Calculated properties

PBEsol gives InZr$_{2}$N (space group #166) a unit cell volume (hexagonal axes) of 204.7 Å³ and a number of atoms in the cell of 12. PBEsol gives TeSe (space group #216) a unit cell volume of 289.4 Å³, a number of formula units Z of 4 and a volume per atom of 36.17 Å³. r2SCAN gives SrAu2Zn2 (space group I4/mmm) a unit cell volume of 213.3 Å³ and a number of formula units Z of 2. HSE06 predicts that InSbS$_{2}$ (space group #123) has a unit cell volume of 91.47 Å³ and a number of formula units Z of 1.